formula, space group, theory, result
Sc2C, Cmcm, DFT (r2SCAN), energy above hull 90 meV/atom; cohesive energy 5.71 eV/atom; states at Fermi level 0.50 per eV per atom; unenhanced Sommerfeld coefficient 3.57 mJ/(mol K²); density 3.10 g/cm³
Ag3Au12Sn, P4/mmm, DFT (r2SCAN), energy above hull 28 meV/atom; cohesive energy 3.34 eV/atom; states at Fermi level 0.29 per eV per atom; unenhanced Sommerfeld coefficient 10.9 mJ/(mol K²); density 16.35 g/cm³; formation energy with spin-orbit coupling -0.029 eV/atom
Y5In2Sn, I4/mcm, DFT (r2SCAN), energy above hull 38 meV/atom; cohesive energy 4.20 eV/atom; states at Fermi level 0.77 per eV per atom; unenhanced Sommerfeld coefficient 14.48 mJ/(mol K²); density 5.70 g/cm³; formation energy with spin-orbit coupling -0.625 eV/atom
YPtZn, P-62m, DFT (r2SCAN), energy above hull 14 meV/atom; cohesive energy 4.78 eV/atom; states at Fermi level 0.77 per eV per atom; unenhanced Sommerfeld coefficient 5.46 mJ/(mol K²); density 9.92 g/cm³; formation energy with spin-orbit coupling -1.007 eV/atom
CaC, C2/m, r2SCAN+rVV10, energy above hull 130 meV/atom; cohesive energy 5.08 eV/atom; states at Fermi level 0.49 per eV per atom; unenhanced Sommerfeld coefficient 2.30 mJ/(mol K²); density 1.95 g/cm³
EuNiGe2, Cmcm, DFT (r2SCAN), energy above hull 0.0 meV/atom; cohesive energy 4.31 eV/atom; states at Fermi level 0.63 per eV per atom; unenhanced Sommerfeld coefficient 5.96 mJ/(mol K²); density 7.89 g/cm³
V4AlGeC2, P-6m2, DFT (r2SCAN), energy above hull 4 meV/atom; cohesive energy 5.73 eV/atom; states at Fermi level 0.42 per eV per atom; unenhanced Sommerfeld coefficient 7.92 mJ/(mol K²); density 5.77 g/cm³
Y2NiPt3Ga2, P3m1, DFT (r2SCAN), energy above hull 51 meV/atom; cohesive energy 5.44 eV/atom; states at Fermi level 0.49 per eV per atom; unenhanced Sommerfeld coefficient 9.28 mJ/(mol K²); density 11.01 g/cm³; formation energy with spin-orbit coupling -0.966 eV/atom
CaGeBi, Cmcm, r2SCAN+rVV10, energy above hull 136 meV/atom; cohesive energy 3.43 eV/atom; states at Fermi level 0.36 per eV per atom; unenhanced Sommerfeld coefficient 2.58 mJ/(mol K²); density 6.62 g/cm³; formation energy with spin-orbit coupling -0.483 eV/atom
Ca5Au2Ge2, Cmce, DFT (r2SCAN), energy above hull 57 meV/atom; cohesive energy 3.51 eV/atom; states at Fermi level 0.49 per eV per atom; unenhanced Sommerfeld coefficient 10.44 mJ/(mol K²); density 5.21 g/cm³; formation energy with spin-orbit coupling -0.734 eV/atom
La8Sn3Bi3, C2, r2SCAN+rVV10, energy above hull 5 meV/atom; cohesive energy 4.75 eV/atom; states at Fermi level 0.81 per eV per atom; unenhanced Sommerfeld coefficient 26.9 mJ/(mol K²); density 7.35 g/cm³; formation energy with spin-orbit coupling -1.033 eV/atom
Ag6TiCl12, R-3, r2SCAN+rVV10, energy above hull 28 meV/atom; cohesive energy 3.05 eV/atom; states at Fermi level 0.48 per eV per atom; unenhanced Sommerfeld coefficient 21.7 mJ/(mol K²); density 4.29 g/cm³
Ti2TaRu5B2, P4/mbm, DFT (r2SCAN), energy above hull 40 meV/atom; cohesive energy 6.75 eV/atom; states at Fermi level 0.38 per eV per atom; unenhanced Sommerfeld coefficient 8.9 mJ/(mol K²); density 10.26 g/cm³; formation energy with spin-orbit coupling -0.637 eV/atom
TaV2Sb, Ama2, DFT (r2SCAN), energy above hull 35 meV/atom; cohesive energy 5.17 eV/atom; states at Fermi level 0.39 per eV per atom; unenhanced Sommerfeld coefficient 3.72 mJ/(mol K²); density 10.47 g/cm³; formation energy with spin-orbit coupling -0.204 eV/atom
ZrFeCoSi2, I-4m2, DFT (r2SCAN), energy above hull 27 meV/atom; cohesive energy 5.51 eV/atom; states at Fermi level 0.50 per eV per atom; unenhanced Sommerfeld coefficient 5.85 mJ/(mol K²); density 6.49 g/cm³
Sn3P2Se6, P-3, r2SCAN+rVV10, energy above hull 151 meV/atom; cohesive energy 3.28 eV/atom; states at Fermi level 0.011 per eV per atom; unenhanced Sommerfeld coefficient 0.3 mJ/(mol K²); density 5.00 g/cm³; formation energy with spin-orbit coupling -0.205 eV/atom
Ni12PtSb3, P4/mmm, DFT (r2SCAN), energy above hull 55 meV/atom; cohesive energy 4.40 eV/atom; states at Fermi level 0.86 per eV per atom; unenhanced Sommerfeld coefficient 32.3 mJ/(mol K²); density 10.59 g/cm³; formation energy with spin-orbit coupling -0.074 eV/atom
VCrCoSi, F-43m, DFT (r2SCAN), energy above hull 88 meV/atom; cohesive energy 4.71 eV/atom; states at Fermi level 0.03 per eV per atom; unenhanced Sommerfeld coefficient 0.24 mJ/(mol K²); density 7.02 g/cm³
Tl2Cr2TaSe6, C2/m, r2SCAN+rVV10, energy above hull 73 meV/atom; cohesive energy 4.06 eV/atom; states at Fermi level 0.15 per eV per atom; unenhanced Sommerfeld coefficient 4.0 mJ/(mol K²); density 7.05 g/cm³; formation energy with spin-orbit coupling -0.690 eV/atom
Ca5Ag2Bi5, C2/m, r2SCAN+rVV10, energy above hull 53 meV/atom; cohesive energy 3.25 eV/atom; states at Fermi level 0.28 per eV per atom; unenhanced Sommerfeld coefficient 7.9 mJ/(mol K²); density 6.93 g/cm³; formation energy with spin-orbit coupling -0.721 eV/atom
Mg2Pd2Al, C2/c, DFT (r2SCAN), energy above hull 95 meV/atom; cohesive energy 3.67 eV/atom; states at Fermi level 0.28 per eV per atom; unenhanced Sommerfeld coefficient 3.30 mJ/(mol K²); density 5.50 g/cm³
Ba5Ga2Sb, I4/mcm, DFT (r2SCAN), energy above hull 0.0 meV/atom; cohesive energy 2.97 eV/atom; states at Fermi level 0.45 per eV per atom; unenhanced Sommerfeld coefficient 8.40 mJ/(mol K²); density 4.84 g/cm³; formation energy with spin-orbit coupling -0.673 eV/atom
EuFe2AsN, Cmcm, DFT (r2SCAN), energy above hull 0.0 meV/atom; cohesive energy 4.56 eV/atom; states at Fermi level 0.48 per eV per atom; unenhanced Sommerfeld coefficient 5.70 mJ/(mol K²); density 7.88 g/cm³
WPd9Cu2, P4/mmm, DFT (r2SCAN), energy above hull 54 meV/atom; cohesive energy 4.45 eV/atom; states at Fermi level 0.87 per eV per atom; unenhanced Sommerfeld coefficient 24.6 mJ/(mol K²); density 12.17 g/cm³; formation energy with spin-orbit coupling -0.056 eV/atom
Ti2Nb3Zn2, C2/m, DFT (r2SCAN), energy above hull 70 meV/atom; cohesive energy 4.60 eV/atom; states at Fermi level 0.90 per eV per atom; unenhanced Sommerfeld coefficient 14.84 mJ/(mol K²); density 7.19 g/cm³
D023-VAl3, I4/mmm, DFT (r2SCAN), energy above hull 77 meV/atom; cohesive energy 4.12 eV/atom; states at Fermi level 0.49 per eV per atom; unenhanced Sommerfeld coefficient 4.60 mJ/(mol K²); density 3.78 g/cm³
La2NiPtP2, P-6m2, DFT (r2SCAN), energy above hull 17 meV/atom; cohesive energy 5.56 eV/atom; states at Fermi level 0.33 per eV per atom; unenhanced Sommerfeld coefficient 4.68 mJ/(mol K²); density 8.10 g/cm³; formation energy with spin-orbit coupling -1.392 eV/atom
Ca4Cr7Al51, P-3m1, DFT (r2SCAN), energy above hull 16 meV/atom; cohesive energy 3.63 eV/atom; states at Fermi level 0.34 per eV per atom; unenhanced Sommerfeld coefficient 49.0 mJ/(mol K²); density 3.07 g/cm³
Mg2Pd9Te, P4/mmm, DFT (r2SCAN), energy above hull 53 meV/atom; cohesive energy 3.93 eV/atom; states at Fermi level 0.84 per eV per atom; unenhanced Sommerfeld coefficient 23.6 mJ/(mol K²); density 10.02 g/cm³; formation energy with spin-orbit coupling -0.375 eV/atom
MgHfZr2C, P4/mmm, DFT (r2SCAN), energy above hull 74 meV/atom; cohesive energy 5.81 eV/atom; states at Fermi level 0.45 per eV per atom; unenhanced Sommerfeld coefficient 5.30 mJ/(mol K²); density 6.90 g/cm³; formation energy with spin-orbit coupling -0.394 eV/atom
SrIn6, P4/nbm, DFT (r2SCAN), energy above hull 0.0 meV/atom; cohesive energy 2.61 eV/atom; states at Fermi level 0.35 per eV per atom; unenhanced Sommerfeld coefficient 5.81 mJ/(mol K²); density 6.50 g/cm³
Mg4Rh2Ag, R-3m, DFT (r2SCAN), energy above hull 86 meV/atom; cohesive energy 3.26 eV/atom; states at Fermi level 0.33 per eV per atom; unenhanced Sommerfeld coefficient 5.46 mJ/(mol K²); density 5.60 g/cm³